DFT results

Calculations on SrGa2As2O7 [Pnma, No. 62] (carriers: electrons) with HSE06 with spin-orbit coupling where it matters, at 300 K yield a HSE06 electron DOS mass of 2.47 mₑ. With HSE06 with spin-orbit coupling where it matters, at 300 K, we obtain for PbLa10S16 [P-4, No. 81] (carriers: electrons) a HSE06 electron DOS mass of 0.77 mₑ.